Computed values

DFT-r2SCAN gives HgIn$_4$SeTe$_2$ (P2/m) (at 2 GPa) a lowest zone-centre optic mode frequency (negative when imaginary) of 31.99 cm^-1. r2SCAN+rVV10 predicts that Ta$_6$S(001) deposited on Y$_3$GaO$_6$(110) has a d$_{min}$ (film–substrate) of 2.01 Å and a potential step due to the interface dipole of 1.43 eV. r2SCAN shifted to the HSE06 gap gives potassium heptafluoroprotactinate(V) (K$_2$PaF$_7$) (C2/c) a refractive index in the long-wavelength limit of 1.55, an ε$_∞$ of 2.39, a refractive index at 589 nm of 1.56, a long-wavelength birefringence of 0.038, a refractive-index anisotropy at 589 nm of 0.040 and a reciprocal dispersive power of 56. r2SCAN+rVV10 gives AgLaCaSe$_3$ (P2$_1$/m) an energy offset between the first and second valence bands of 0.28 eV. r2SCAN with spin–orbit coupling gives HfAlCuS$_4$ (Imma) (remark: The undoped crystal's own electrons and holes change the coefficient by 10 μV/K or more up to 10¹⁹ per cm³ at 600 K and up to 10²⁰ at 900 K, and the second set's often at heavier doping and lower temperature too. Those values, of which some even have their sign reversed, hang on the gap, and on giving electrons and holes the same relaxation time. r2SCAN usually makes a gap too narrow. HSE06 gives these bands a gap of 1.08 eV) an intrinsic a-axis thermopower at 300 K of -409 μV/K, an intrinsic a-axis thermopower at 600 K of -189 μV/K, an intrinsic a-axis thermopower at 900 K of -137 μV/K, a b-axis Seebeck coefficient α$_b$ (undoped, T = 300 K) of -197 μV/K, a b-axis Seebeck coefficient α$_b$ (undoped, T = 600 K) of -69 μV/K and a b-axis Seebeck coefficient α$_b$ (undoped, T = 900 K) of -57 μV/K. DFT-r2SCAN predicts that Al$_2$CuAg$_3$ (Pm) has an average DOS within approximately ±0.2 eV of the Fermi level of 0.211 states/eV per atom, a polarization-averaged intraband plasma energy of 7.209 eV and a ⟨ρλ⟩ (orientational average) of 11.62 10⁻¹⁶ Ω m². r2SCAN with spin–orbit coupling gives Sn$_3$CoFe$_2$ (Cmmm) a m$_{orb}$(Co) for M ∥ b of 0.071 μB, a local orbital moment on Fe for spin quantisation along the a axis of 0.064 μB and a local orbital moment on Co for spin quantisation along the a axis of 0.075 μB. DFT-r2SCAN predicts that In$_6$GaN$_2$As$_5$ (R3m) has a formation energy per atom of -0.15 eV/atom. DFT-r2SCAN predicts that SnInZr$_4$C$_2$ (P-6m2) has a mean atoms-in-molecules (AIM) charge on Zr of 1.60 e, a mean atoms-in-molecules (AIM) charge on In of -0.96 e, a mean atoms-in-molecules (AIM) charge on Sn of -0.99 e and a mean atoms-in-molecules (AIM) charge on C of -2.23 e. r2SCAN with HSE06 band edges predicts that an O$_{\mathrm{As}}$ center in CuGeAsS (R3m) (in the growth regime where the defect forms most readily) has an E$_f$(q = -1, E$_F$ = E$_{VBM}$) of 2.42 eV. DFT-r2SCAN predicts that Y$_2$CS (R-3m) has a maximum directional lattice thermal conductivity at 300 K from the Boltzmann transport equation with r2SCAN of 13.29 W m⁻¹ K⁻¹ and a lattice thermal conductivity enhancement on isotopic purification at 300 K (r2SCAN) of 0.6 %. r2SCAN with HSE06 band edges gives a Ta$_{\mathrm{W}}$ center in tungsten dinitride (WN$_2$) (Fd-3m) a no. of unpaired e⁻ (charge 0) of 1 and a no. of unpaired e⁻ (charge -1) of 0.00.